B6 Cs1 O2 Sc4 in R-3m, #166 by r2SCAN+rVV10 => total magnetic moment per formula unit 0.00 μB
indium aluminum fluoride InAlF4 in Cmcm, #63 by r²SCAN => total magnetic moment per formula unit 0.00 μB
strontium calcium magnesium telluride Sr5Ca4MgTe10 in R3m, #160 by r²SCAN => total magnetic moment per formula unit 0.00 μB
As4 Cu3 Nd4 Sb4 in P-42m, #111 by r²SCAN (remark: 4f moments left out) => total magnetic moment per formula unit 0.00 μB